DFT results

Ta6Mo5Co (Immm) by r2SCAN → number of electrons in occupied 5d states per Ta atom 3.9, mean energy of the filled tantalum 5d states measured from the Fermi level -2.28 eV, number of electrons in occupied 4d states per Mo atom 5.4, mean energy of the filled molybdenum 4d states measured from the Fermi level -2.14 eV, number of electrons in occupied 3d states per Co atom 7.7, mean energy of the filled cobalt 3d states measured from the Fermi level -2.30 eV
hexagonal Li3P (P63/mmc), Ge on P's site, in the growth that favours it most by r2SCAN with HSE06 band edges → ΔE_f(q = +1) with the Fermi energy at the VBM 0.57 eV, ΔE_f(q = 0) with the Fermi energy at the VBM 0.85 eV, ΔE_f(q = -1) with the Fermi energy at the VBM 1.69 eV
YBrClI (P-1), -1% uniaxial strain along [010] by HSE06+D3(BJ) → calculated electronic band gap 3.50 eV
Zn₂GeS₄ (No. 121) by r2SCAN → closest Ge–S contact distance 2.22 angstrom, closest Zn–S contact distance 2.34 angstrom